r²SCAN gives CoRh₄Ir₄ (I4/mmm) a distance to the convex hull of 24 meV atom⁻¹, a cohesive energy per atom of 6.11 eV/atom, a N(EF) of 1.05 per eV per atom, a bare linear specific-heat coefficient γb of 22.23 mJ/(mol K²), a crystal density of 16.74 g/cm^3 and a formation energy E_f calculated with spin–orbit coupling (SOC) of -0.017 eV/atom. r²SCAN predicts that MoCo₂Zn (Fm3̄m) has a distance to the convex hull of 70 meV atom⁻¹, a cohesive energy per atom of 4.10 eV/atom, a N(EF) of 0.26 per eV per atom, a bare linear specific-heat coefficient γb of 2.44 mJ/(mol K²) and a crystal density of 9.40 g/cm^3. Experimentally, ZrCo2 (Fd-3m) has a density of 8.46 g/cm³. r²SCAN gives C15 ZrCo₂ a distance to the convex hull of 34 meV atom⁻¹, a cohesive energy per atom of 5.26 eV/atom, a N(EF) of 0.63 per eV per atom, a bare linear specific-heat coefficient γb of 4.44 mJ/(mol K²) and a crystal density of 8.29 g/cm^3. r²SCAN gives Y₂CO (C2/c) a distance to the convex hull of 0.0 meV atom⁻¹, a cohesive energy per atom of 6.63 eV/atom, a N(EF) of 0.04 per eV per atom, a bare linear specific-heat coefficient γb of 0.40 mJ/(mol K²) and a crystal density of 5.59 g/cm^3. r²SCAN gives HfTiTa₁₄ (Cmmm) a distance to the convex hull of 58 meV atom⁻¹, a cohesive energy per atom of 7.60 eV/atom, a N(EF) of 1.36 per eV per atom, a bare linear specific-heat coefficient γb of 51.5 mJ/(mol K²), a crystal density of 15.74 g/cm^3 and a formation energy E_f calculated with spin–orbit coupling (SOC) of 0.046 eV/atom. r²SCAN predicts that Y2GaP (Cmcm) has a distance to the convex hull of 12 meV atom⁻¹, a cohesive energy per atom of 4.92 eV/atom, a N(EF) of 0.41 per eV per atom, a bare linear specific-heat coefficient γb of 3.88 mJ/(mol K²) and a crystal density of 4.90 g/cm^3. r²SCAN gives LaRuIrGe₂ (I4̄m2) a distance to the convex hull of 0.0 meV atom⁻¹, a cohesive energy per atom of 5.85 eV/atom, a N(EF) of 0.46 per eV per atom, a bare linear specific-heat coefficient γb of 5.45 mJ/(mol K²), a crystal density of 10.23 g/cm^3 and a formation energy E_f calculated with spin–orbit coupling (SOC) of -0.821 eV/atom. r²SCAN predicts that BaLaIn₂Sn₂ (P3̄m1) has a distance to the convex hull of 33 meV atom⁻¹, a cohesive energy per atom of 3.58 eV/atom, a N(EF) of 0.38 per eV per atom, a bare linear specific-heat coefficient γb of 5.40 mJ/(mol K²), a crystal density of 6.21 g/cm^3 and a formation energy E_f calculated with spin–orbit coupling (SOC) of -0.702 eV/atom. r²SCAN gives Cu6GaGe (Pmm2) a distance to the convex hull of 12 meV atom⁻¹, a cohesive energy per atom of 3.80 eV/atom, a N(EF) of 0.29 per eV per atom, a bare linear specific-heat coefficient γb of 5.44 mJ/(mol K²) and a crystal density of 8.87 g/cm^3. r2SCAN+rVV10 gives Rb₃MnSc₃Te₈ (R3̄m) a distance to the convex hull of 52 meV atom⁻¹, a cohesive energy per atom of 3.79 eV/atom, a N(EF) of 0.24 per eV per atom, a bare linear specific-heat coefficient γb of 8.5 mJ/(mol K²), a crystal density of 4.70 g/cm^3 and a formation energy E_f calculated with spin–orbit coupling (SOC) of -1.210 eV/atom. r²SCAN gives Ru₅AlSi₄ (P4/mmm) a distance to the convex hull of 4 meV atom⁻¹, a cohesive energy per atom of 6.09 eV/atom, a N(EF) of 0.17 per eV per atom, a bare linear specific-heat coefficient γb of 3.9 mJ/(mol K²) and a crystal density of 8.57 g/cm^3. r²SCAN predicts that Y6Zn5Sn (Cmmm) has a distance to the convex hull of 45 meV atom⁻¹, a cohesive energy per atom of 3.40 eV/atom, a N(EF) of 0.80 per eV per atom, a bare linear specific-heat coefficient γb of 22.7 mJ/(mol K²), a crystal density of 5.80 g/cm^3 and a formation energy E_f calculated with spin–orbit coupling (SOC) of -0.459 eV/atom. r2SCAN+rVV10 gives Pt₃Te₈ (R3̄) a distance to the convex hull of 84 meV atom⁻¹, a cohesive energy per atom of 3.76 eV/atom, a N(EF) of 0.51 per eV per atom, a bare linear specific-heat coefficient γb of 13.2 mJ/(mol K²), a crystal density of 9.66 g/cm^3 and a formation energy E_f calculated with spin–orbit coupling (SOC) of -0.242 eV/atom. Experiment gives ZrTe3 (P21/m) a density of 6970 kg/m³, or 6.97 g/cm³. r2SCAN+rVV10 predicts that ZrTe₃ (P2₁/m) has a distance to the convex hull of 0.0 meV atom⁻¹, a cohesive energy per atom of 4.20 eV/atom, a N(EF) of 0.30 per eV per atom, a bare linear specific-heat coefficient γb of 2.80 mJ/(mol K²), a crystal density of 6.67 g/cm^3 and a formation energy E_f calculated with spin–orbit coupling (SOC) of -0.828 eV/atom. r²SCAN gives Sc2ZrAlO (P4/mmm) a distance to the convex hull of 66 meV atom⁻¹, a cohesive energy per atom of 5.52 eV/atom, a N(EF) of 0.60 per eV per atom, a bare linear specific-heat coefficient γb of 7.00 mJ/(mol K²) and a crystal density of 4.41 g/cm^3. r2SCAN+rVV10 gives Nb2IrS6 (C2/m) a distance to the convex hull of 90 meV atom⁻¹, a cohesive energy per atom of 5.32 eV/atom, a N(EF) of 0.25 per eV per atom, a bare linear specific-heat coefficient γb of 5.22 mJ/(mol K²), a crystal density of 5.49 g/cm^3 and a formation energy E_f calculated with spin–orbit coupling (SOC) of -0.922 eV/atom. r²SCAN predicts that ZrCoAl₃ (Pnma) has a distance to the convex hull of 96 meV atom⁻¹, a cohesive energy per atom of 4.72 eV/atom, a N(EF) of 0.59 per eV per atom, a bare linear specific-heat coefficient γb of 7.00 mJ/(mol K²) and a crystal density of 4.84 g/cm^3. r²SCAN gives Sc₃Pd₅In (P6₃/mcm) a distance to the convex hull of 60 meV atom⁻¹, a cohesive energy per atom of 4.73 eV/atom, a N(EF) of 0.45 per eV per atom, a bare linear specific-heat coefficient γb of 9.54 mJ/(mol K²) and a crystal density of 8.31 g/cm^3. In experiments on Mn2N (phase not stated), the density is 6.51 g/cm³ (X-ray). r²SCAN gives Mn₂N (P3̄1m) a distance to the convex hull of 43 meV atom⁻¹, a cohesive energy per atom of 4.20 eV/atom, a N(EF) of 0.34 per eV per atom, a bare linear specific-heat coefficient γb of 2.43 mJ/(mol K²) and a crystal density of 6.18 g/cm^3. r²SCAN predicts that ZrCoSi (P4/nmm) has a distance to the convex hull of 14 meV atom⁻¹, a cohesive energy per atom of 5.83 eV/atom, a N(EF) of 0.76 per eV per atom, a bare linear specific-heat coefficient γb of 5.37 mJ/(mol K²) and a crystal density of 6.60 g/cm^3. r²SCAN gives La₂CoN₂ (I4/mmm) a distance to the convex hull of 57 meV atom⁻¹, a cohesive energy per atom of 5.60 eV/atom, a N(EF) of 0.34 per eV per atom, a bare linear specific-heat coefficient γb of 3.95 mJ/(mol K²) and a crystal density of 7.03 g/cm^3. r²SCAN predicts that Nb₂VW₂Mo₄ (C2/m) has a distance to the convex hull of 57 meV atom⁻¹, a cohesive energy per atom of 6.28 eV/atom, a N(EF) of 0.49 per eV per atom, a bare linear specific-heat coefficient γb of 10.44 mJ/(mol K²), a crystal density of 11.47 g/cm^3 and a formation energy E_f calculated with spin–orbit coupling (SOC) of -0.055 eV/atom. r²SCAN gives MgHfPt₂Bi₂ (I4̄2d) a distance to the convex hull of 0.0 meV atom⁻¹, a cohesive energy per atom of 4.72 eV/atom, a N(EF) of 0.05 per eV per atom, a bare linear specific-heat coefficient γb of 0.66 mJ/(mol K²), a crystal density of 12.32 g/cm^3 and a formation energy E_f calculated with spin–orbit coupling (SOC) of -0.658 eV/atom. r²SCAN predicts that InAl₂Ge₂ (P3̄m1) has a distance to the convex hull of 52 meV atom⁻¹, a cohesive energy per atom of 3.42 eV/atom, a N(EF) of 0.34 per eV per atom, a bare linear specific-heat coefficient γb of 4.05 mJ/(mol K²) and a crystal density of 4.88 g/cm^3. r²SCAN gives MnPdPtAl (F4̄3m) a distance to the convex hull of 25 meV atom⁻¹, a cohesive energy per atom of 4.97 eV/atom, a N(EF) of 0.34 per eV per atom, a bare linear specific-heat coefficient γb of 3.16 mJ/(mol K²), a crystal density of 10.9 g/cm^3 and a formation energy E_f calculated with spin–orbit coupling (SOC) of -0.808 eV/atom. r²SCAN predicts that Zr₄W₂Ga₃C₃ (C2/c) has a distance to the convex hull of 22 meV atom⁻¹, a cohesive energy per atom of 6.49 eV/atom, a N(EF) of 0.30 per eV per atom, a bare linear specific-heat coefficient γb of 8.4 mJ/(mol K²), a crystal density of 8.88 g/cm^3 and a formation energy E_f calculated with spin–orbit coupling (SOC) of -0.646 eV/atom. r²SCAN predicts that FePd₆Au₅ (Cmmm) has a distance to the convex hull of 6 meV atom⁻¹, a cohesive energy per atom of 3.99 eV/atom, a N(EF) of 0.40 per eV per atom, a bare linear specific-heat coefficient γb of 11.4 mJ/(mol K²), a crystal density of 14.69 g/cm^3 and a formation energy E_f calculated with spin–orbit coupling (SOC) of -0.131 eV/atom. r²SCAN predicts that Li3PaU2Se6 (C2/m) has a distance to the convex hull of 25 meV atom⁻¹, a cohesive energy per atom of 4.65 eV/atom, a N(EF) of 0.41 per eV per atom, a bare linear specific-heat coefficient γb of 11.6 mJ/(mol K²), a crystal density of 6.96 g/cm^3 and a formation energy E_f calculated with spin–orbit coupling (SOC) of -1.539 eV/atom. r²SCAN predicts that Y₅Ru₂ (C2/c) has a distance to the convex hull of 0.0 meV atom⁻¹, a cohesive energy per atom of 5.06 eV/atom, a N(EF) of 0.77 per eV per atom, a bare linear specific-heat coefficient γb of 12.81 mJ/(mol K²) and a crystal density of 5.88 g/cm^3. r²SCAN gives Y₅ZrIr₆ (Immm) a distance to the convex hull of 21 meV atom⁻¹, a cohesive energy per atom of 6.62 eV/atom, a N(EF) of 0.37 per eV per atom, a bare linear specific-heat coefficient γb of 10.3 mJ/(mol K²), a crystal density of 11.94 g/cm^3 and a formation energy E_f calculated with spin–orbit coupling (SOC) of -0.849 eV/atom. r²SCAN gives TiPtCu2Zn (P21/m) a distance to the convex hull of 84 meV atom⁻¹, a cohesive energy per atom of 4.31 eV/atom, a N(EF) of 0.39 per eV per atom, a bare linear specific-heat coefficient γb of 4.60 mJ/(mol K²), a crystal density of 10.66 g/cm^3 and a formation energy E_f calculated with spin–orbit coupling (SOC) of -0.383 eV/atom. r²SCAN gives Sc2RhIn (P4/mmm) a distance to the convex hull of 30 meV atom⁻¹, a cohesive energy per atom of 4.76 eV/atom, a N(EF) of 0.62 per eV per atom, a bare linear specific-heat coefficient γb of 5.84 mJ/(mol K²) and a crystal density of 6.52 g/cm^3.